Simulation summary

BiCaO3 (space group R3), P = 10 GPa | HISS | calculated smallest direct gap 4.162 eV
wurtzite BAs (space group P6_3mc), H_i defect | the study of a defect in HSE06 (with r2SCAN's lattice and size correction) | formation energy of interstitial H⁺ at the valence-band top, from H2 gas, by HSE06 2.63 eV